DFT results

Compound & Space group & Method & Result \\
\hline
HfZr3S8 & R-3m & r2SCAN+rVV10 & effective hole mass parallel to the ab plane 1.9 m0; c-axis hole effective mass 0.43 m0 \\
Sr3P6O6N8 & P-3 & r²SCAN & effective hole mass parallel to the ab plane 0.98 m0 \\
Mn8O10Cl3 & P1 & r2SCAN+U & hole effective mass m$_{h}$* at 4° from [001] 14 m0 \\
Ba$_{4}$Pb$_{2}$Zn$_{4}$B$_{14}$O$_{31}$ & P1, no. 1 & r²SCAN & m$_{h}$* (14° from b*) 0.94 m0; hole band mass in a direction inclined at 11° to [100] 5.9 m0 \\
B2TeO5 & C2/c & r2SCAN+rVV10 & hole effective mass along a direction 14° from [101] 5.9 m0; effective mass of holes in the b direction 11 m0; hole effective mass along a direction 16° from [10−1] 13 m0 \\
cesium yttrium tantalum oxide (Cs$_{3}$YTa$_{2}$O$_{8}$) & P-3m1, no. 164 & r²SCAN & effective hole mass parallel to the ab plane 4.9 m0; c-axis hole effective mass 3.8 m0 \\
lithium lead tungsten fluoride (LiPbWF$_{8}$) & I-4, no. 82 & r2SCAN+U & effective hole mass parallel to the ab plane 8.5 m0; c-axis hole effective mass 1.3 m0 \\
Li3MoO4 & Pmmn & r2SCAN+U & effective mass of holes in the b direction 5.4 m0; m$_{h}$* along a 6.8 m0; c-axis hole effective mass 37 m0 \\
sodium lithium bromide (Na$_{5}$Li$_{3}$Br$_{8}$) & R-3m, no. 166 & r²SCAN & effective hole mass parallel to the ab plane 2.1 m0; c-axis hole effective mass 2.5 m0 \\
cesium thulium zinc selenide (CsTmZnSe$_{3}$) & Cmcm, no. 63 & r2SCAN+rVV10 & m$_{h}$* along a 0.26 m0; c-axis hole effective mass 1.8 m0; effective mass of holes in the b direction 4.7 m0 \\
RbK2VBr6 & R3 & r2SCAN+U+rVV10 & effective hole mass parallel to the ab plane 13 m0; c-axis hole effective mass 16 m0 \\
Ba$_{2}$MgAsP & Cmc2$_{1}$, no. 36 & r2SCAN+rVV10 & m$_{h}$* along a 0.34 m0; effective mass of holes in the b direction 1.4 m0; c-axis hole effective mass 1.4 m0 \\